Computed values

Si6P2S9 in C2 by hybrid DFT (HSE06) => net moment 0.00 μB/formula unit